## Ag₂TiI₆O₁₈ (R-3, #148)
r²SCAN results
field gradient Vzz (I): -57.7 ×10²¹ V/m²
field gradient's asymmetry (I): 0.38
quadrupole coupling size (I): 960 MHz
highest NQR line (I): 280 MHz

## Mg2RhH5 (P4/nmm)
r²SCAN results
field gradient Vzz (Rh): -5.85 ×10²¹ V/m²
field gradient's asymmetry (Rh): 0.00

## KCuHfTeSe₂ (P2₁/m, #11)
r2SCAN+rVV10 results
field gradient Vzz (K): -0.78 ×10²¹ V/m²
field gradient's asymmetry (K): 0.48
quadrupole coupling size (K): 1.14 MHz
highest NQR line (K): 0.592 MHz
field gradient Vzz (Cu): 1.78 ×10²¹ V/m²
field gradient's asymmetry (Cu): 0.01

## Na₃Y₃(BO₃)₄ (P6₃mc, #186)
r²SCAN results
field gradient Vzz (Na): -0.82 ×10²¹ V/m²
field gradient's asymmetry (Na): 0.29
quadrupole coupling size (Na): 2.06 MHz
highest NQR line (Na): 1.04 MHz
field gradient Vzz (Y): 7.33 ×10²¹ V/m²
field gradient's asymmetry (Y): 0.64

## VW₃(PO₄)₆ (P1, #1)
r2SCAN+U results
field gradient Vzz (V): -7.45 ×10²¹ V/m²
field gradient's asymmetry (V): 0.81
quadrupole coupling size (V): 9.37 MHz
highest NQR line (V): 1.87 MHz

## FeRhAl₂ (P4/mmm, #123)
r²SCAN results
field gradient Vzz (Fe): -4.60 ×10²¹ V/m²
field gradient's asymmetry (Fe): 0.00
field gradient Vzz (Rh): 5.83 ×10²¹ V/m²
field gradient's asymmetry (Rh): 0.00
field gradient Vzz (Al): -0.60 ×10²¹ V/m²
field gradient's asymmetry (Al): 0.00

## RbNa6BiO6 (R-3m)
r²SCAN results
field gradient Vzz (Rb): -10.7 ×10²¹ V/m²
field gradient's asymmetry (Rb): 0.00
quadrupole coupling size (Rb): 34.5 MHz
highest NQR line (Rb): 17.2 MHz
field gradient Vzz (Na): -1.85 ×10²¹ V/m²
field gradient's asymmetry (Na): 0.91

## potassium arsenite (Pbcm, #57)
r²SCAN results
field gradient Vzz (K): 1.90 ×10²¹ V/m²
field gradient's asymmetry (K): 0.42
quadrupole coupling size (K): 2.78 MHz
highest NQR line (K): 1.43 MHz
field gradient Vzz (As): -31.8 ×10²¹ V/m²
field gradient's asymmetry (As): 0.29

## Y₆RhPd₂ (P2₁/c, #14)
r²SCAN results
field gradient Vzz (Rh): 2.07 ×10²¹ V/m²
field gradient's asymmetry (Rh): 0.85
field gradient Vzz (Pd): -9.54 ×10²¹ V/m²
field gradient's asymmetry (Pd): 0.65
quadrupole coupling size (Pd): 152 MHz
highest NQR line (Pd): 42.7 MHz

## K₂Cr₂GeSe₆ (C2/m, #12)
r2SCAN+rVV10 results
field gradient Vzz (K): -2.39 ×10²¹ V/m²
field gradient's asymmetry (K): 0.02
quadrupole coupling size (K): 3.48 MHz
highest NQR line (K): 1.74 MHz
field gradient Vzz (Cr): 0.38 ×10²¹ V/m²
field gradient's asymmetry (Cr): 0.97

## Cu₄CoBr₆F (Cm, #8)
r2SCAN+U results
field gradient Vzz (Co): 7.82 ×10²¹ V/m²
field gradient's asymmetry (Co): 0.07
quadrupole coupling size (Co): 79.5 MHz
highest NQR line (Co): 17.0 MHz
field gradient Vzz (F): -0.82 ×10²¹ V/m²
field gradient's asymmetry (F): 0.12

## NaNbB4 (P6/mmm)
r²SCAN results
field gradient Vzz (Na): -1.15 ×10²¹ V/m²
field gradient's asymmetry (Na): 0.00
quadrupole coupling size (Na): 2.89 MHz
highest NQR line (Na): 1.45 MHz
field gradient Vzz (Nb): 4.68 ×10²¹ V/m²
field gradient's asymmetry (Nb): 0.00